Cu2ZnIn2S5 [Cm, No. 8] by r2SCAN meta-GGA → bulk modulus 74 GPa
SrCu2S2 [I4_1/amd, No. 141] by r2SCAN meta-GGA → bulk modulus 46 GPa